Calculated properties

GaHf3N5 (space group P21/m) by r²SCAN => volume of the unit cell 227.2 Å³, number of formula units Z 2
TiHfCN (space group R3m, #160) by MACE-MPA-0 (machine-learned potential) => cell volume (hexagonal axes) 132.0 Å³, number of formula units Z 3, volume per atom 11.00 Å³
Sc₄GaGeN₂ (space group P-6m2, #187) by r²SCAN => unit cell volume (8 atoms) 124.2 Å³
Sb6STe8 (space group Cm) by rVV10 => cell volume 999.7 Å³, number of atoms in the cell 30
Na2Al2SSe3 (space group C2) by LDA => conventional cell volume 381.8 Å³, number of formula units Z 2
Rb₃K₃MnBr₈ (space group R-3m, #166) by r²SCAN+U+rVV10 => volume of the conventional unit cell (hexagonal axes, Z = 3) 1719 Å³, volume per atom 38.21 Å³
CaBi₂ (space group Cmcm, #63) by PET-OMat-S (machine-learned potential) => conventional cell volume 379.9 Å³, number of atoms in the cell 12
Ra₂CuAlS₄ (space group Fddd, #70) by HSE => unit-cell volume 1667 Å³, number of atoms in the cell 64
Zr₃VC₄ (space group Pm-3m, #221) by SevenNet-0 (machine-learned potential) => volume of the unit cell (Z = 1) 98.77 Å³
Fe₄Co₃Pt (space group Cmmm, #65) by GGA-PBE => unit-cell volume 196.2 Å³, number of atoms in the cell 16, volume per atom 12.26 Å³
CaNiGa₂ (space group Cmcm, #63) by r²SCAN+rVV10 => conventional cell volume (Z = 4) 283.2 Å³
Ta2TiSi2C5 (space group P3m1) by rVV10 => volume of the conventional unit cell 127.4 Å³, number of formula units Z 1
Zn₃Bi₂ (space group P-3m1, #164) by r²SCAN => cell volume V (5 atoms) 120.3 Å³, volume per atom 24.05 Å³
Y₄MgPd (space group F-43m, #216) by r²SCAN => unit-cell volume (96 atoms) 2681 Å³
SnSiO₄ (space group Cmmm, #65) by LDA => unit cell volume 118.2 Å³, number of formula units Z 2
LuAgZnTe₃ (space group R3m, #160) by r²SCAN+rVV10 => unit cell volume (hexagonal axes) 532.4 Å³, number of atoms in the cell 18